Calculated properties

[DFT-r2SCAN] Zr2ZnIn (No. 69): computed bandgap energy = 0.00 eV
[optPBE-vdW] TiNbMo5 (Fmm2), (100) surface, 7.9 Å film: computed bandgap energy = 0.00 eV
[TASK] CsLu2F7 (No. 65): computed bandgap energy = 9.61 eV
[DFT-r2SCAN] Nb5Pb (No. 65), -1% biaxial strain parallel to (010): computed bandgap energy = 0.00 eV
[DFT-HSE06] BeP2 (P41212): computed bandgap energy = 2.10 eV
[r2SCAN+U+rVV10] Tl3FeCl6 (No. 36): computed bandgap energy = 1.65 eV
[HSE06+D3(BJ)] Ti2SSeTe2 (No. 156): computed bandgap energy = 0.00 eV
[DFT-HSE06] MgPtGe (No. 216): computed bandgap energy = 0.00 eV